Simulation summary

- Ba6H8S (#148): DFT-HSE06 theoretical E_g (one spin channel) 3.66 eV
- Pt6Ni5Nb (#65): DFT-r2SCAN N(E_F) 0.80 per eV per atom
- PtCoV2H (#123): DFT-r2SCAN V 3d contribution to N(E_F) in states per eV per V atom 0.76, Co 3d contribution to N(E_F) in states per eV per Co atom 0.40, Pt 5d contribution to N(E_F) in states per eV per Pt atom 0.18, H 1s contribution to N(E_F) in states per eV per H atom 0.004
- LiAgCu4Ga2S8 (Amm2): DFT-r2SCAN (remark: doubtful: it includes the strain energy of another functional's geometry) energy relative to the composition-weighted average of AgCu2GaS4 and LiCu2GaS4 in their I-42m forms -3.766 meV atom⁻¹
- BaPTe3 (#14): r2SCAN+rVV10 ΔE(VB1–VB2) 0.00 eV
- green phase CuLu2BaO5: DFT-r2SCAN ratio of bulk to shear moduli (K/G) 1.85, longitudinal sound velocity 5.23 km s⁻¹, transverse elastic wave velocity v_t 2.93 km s⁻¹, average sound speed v_avg 3.26 km s⁻¹, θ_D 411 K, minimum phonon thermal conductivity 1.1 W m⁻¹ K⁻¹
- HfPbS3 (#148): HSE12 theoretical direct band gap 2.740 eV, median optical transition energy 5.092 eV
- Cu3Ca4Si (#25): DFT-r2SCAN C11 102 GPa, C12 17.4 GPa, C13 27.4 GPa, C22 70.8 GPa, C23 32.6 GPa, C33 63.6 GPa
- NiCu4Si2S7 (#1): DFT-r2SCAN mean net atomic charge of Cu from Bader analysis 0.55 e, mean net atomic charge of Ni from Bader analysis 0.76 e, mean net atomic charge of Si from Bader analysis 2.60 e, mean net atomic charge of S from Bader analysis -1.17 e
- Al4BaS7 (#31), (010) surface plane, outermost layer BaS3, subsurface 2 Al: DFT-r2SCAN Δz of surface S (positive away from the slab center) 0.09 Å, Δz of surface Ba (positive away from the slab center) -0.88 Å
- BiAgSrBa (#216): r2SCAN+rVV10 gravimetric heat capacity at constant volume (298 K) 0.182 kJ/(kg K)
- Cu2CaSrO4 (#139): PBEsol+U (remark: has imaginary modes) optical dielectric constant 8.99, optical index n 3.00, birefringence 1.345, reflectivity below the band gap 0.250, electronic polarisability 17.2 Å³ per formula unit, maximum polar LO phonon wavenumber 616 1/cm